Calculated properties

* Mn2CrO5 (space group P2/c, monoclinic): r2SCAN+U energy above the convex hull 42 meV per atom, crystal density 5.02 g/cm3
* Nb2RuB2 (space group P4/mnc): DFT (r2SCAN) Nb 4d contribution to N(EF) in states per eV per Nb atom 0.78, Ru 4d contribution to N(EF) in states per eV per Ru atom 0.81, B 2p contribution to N(EF) in states per eV per B atom 0.10
* LaScAs (space group P4/nmm, tetragonal), lattice fixed to that of SrScAs: DFT (r2SCAN) ρ × λ parallel to the c axis 17.93 10⁻¹⁶ Ω m²
* half-Heusler NbRuSb (space group F-43m), Nb vacancy, in the growth that favours it most: r2SCAN with HSE06 band edges ΔHf (EF = E_VBM + Eg/2) 2.10 eV
* Ti4NbC4 (space group I4/m, tetragonal): DFT (r2SCAN) perceptual lightness L* 75, CIE 1976 a* coordinate 6, CIELAB yellow-blue coordinate b* 5, chroma (C*ab) 8
* Ba2CaBi2 (space group P-3m1): r2SCAN+rVV10 bulk modulus 28 GPa
* AcGaIrO6 (space group P312): DFT (r2SCAN) absolute value of the spin moment μS at the Ir site (SOC included) 1.06 μ_B, absolute value of the spin moment μS at the O site (SOC included) 0.16 μ_B
* Ag2TiF6 (silver hexafluorotitanate) (space group P4_2/mnm, tetragonal), fluorine-site vacancy (V(F)), Wyck. 4f, x/a = 0.25, y/b = 0.25, z/c = 0: r2SCAN with HSE06 band edges (1+/0) defect level above the top of the valence band 3.02 eV, donor ionization energy (1+/0) 1.21 eV, acceptor ionization energy (0/1-) 3.09 eV, (0/1-) defect level below the bottom of the conduction band 1.13 eV
* La2AlInO6 (space group R-3, rhombohedral): DFT (PBEsol) maximum zone-centre vibrational frequency of the computational cell 686.0 1/cm
* SrIr2P2 (space group P3221), (10-12) surface: DFT (r2SCAN) E_surf 1.34 J m⁻²
* K2ScH5 (space group P4/mmm): DFT (PBEsol) formation enthalpy -0.25 eV atom⁻¹
* ZnWN2 (space group P63/mmc), N vacancy, in equilibrium with the phases into which the crystal would decompose: r2SCAN with HSE06 band edges ΔHf (EF = E_VBM + Eg/2) 2.26 eV
* Ba3Co2RuO9 (space group Cm, monoclinic): hybrid DFT (HSE06) largest sphere-integrated Ru moment magnitude 1.52 μ_B, largest sphere-integrated Co moment magnitude 0.95 μ_B, largest sphere-integrated O moment magnitude 0.22 μ_B
* AgInTe2 (silver indium telluride) (space group Pna2_1, orthorhombic): r2SCAN + spin-orbit coupling (remark: The undoped crystal's own electrons and holes change the coefficient by 10 μV/K or more up to 10¹⁸ per cm³ at 600 K and up to 10¹⁹ at 900 K, and the second set's often at heavier doping and lower temperature too. Those values, of which some even have their sign reversed, hang on the gap, and on giving electrons and holes the same relaxation time. r2SCAN usually makes a gap too narrow. HSE06 gives these bands a gap of 0.85 eV) intrinsic carrier concentration at 300 K 1.8e+14 cm^-3, intrinsic carrier concentration at 600 K 7.1e+16 cm^-3, intrinsic carrier concentration at 900 K 7.3e+17 cm^-3
* Na2ScInO4 (space group P2/m, monoclinic): DFT (r2SCAN) energy above the convex hull 22 meV per atom, E_coh 4.97 eV atom⁻¹, crystal density 4.66 g/cm3
* LiCuAlGaSe4 (space group Aem2, orthorhombic): hybrid DFT (HSE06) calculated bandgap 1.67 eV
* SnNb(PO4)2 (space group C2/m, monoclinic): DFT (r2SCAN) n(P 3p) per atom summed over filled states 1.0, occupied P 3p band center relative to the valence band maximum -7.94 eV, n(O 2p) per atom summed over filled states 5.0, occupied O 2p band center relative to the valence band maximum -5.77 eV
* ScGaGe (space group Cmcm, orthorhombic): DFT (r2SCAN) n(Sc 3d) per atom summed over filled states 2.0, occupied Sc 3d band centre relative to EF -1.97 eV, n(Ga 4s) per atom summed over filled states 1.2, occupied Ga 4s band centre relative to EF -5.90 eV, n(Ga 4p) per atom summed over filled states 2.0, occupied Ga 4p band centre relative to EF -3.27 eV
* Rb2PbCl2F2 (space group Pnma, orthorhombic): r2SCAN+rVV10 calculated smallest direct gap 4.52 eV
* BaCa2Y6O12 (space group P-6, hexagonal): DFT (r2SCAN) (remark: signs depend on the cell's orientation) piezoelectric stress coefficient e11 -0.05 C m⁻², piezoelectric stress coefficient e22 0.22 C m⁻²
* Hf4As8O27 (space group P1, triclinic): DFT (r2SCAN) bulk modulus 21 GPa
* W2SeS3 (space group P-6m2, hexagonal), selenium-site vacancy (V(Se)), optimal growth conditions for forming the defect: r2SCAN+rVV10 with HSE06 band edges ΔHf (EF = E_VBM + Eg/2) 1.61 eV
* LiTlMn2Cl6 (space group C2/c, monoclinic): r2SCAN+U+rVV10 dNN(Li–Cl) 2.32 Å, dNN(Mn–Cl) 2.34 Å, dNN(Tl–Cl) 3.11 Å
* ScRhZnGa (space group F-43m, cubic): DFT (r2SCAN) n(Sc 3d) per atom summed over filled states 2.1, occupied Sc 3d band centre relative to EF -2.22 eV, n(Rh 4d) per atom summed over filled states 8.5, occupied Rh 4d band centre relative to EF -2.37 eV, n(Zn 3d) per atom summed over filled states 9.9, occupied Zn 3d band centre relative to EF -7.38 eV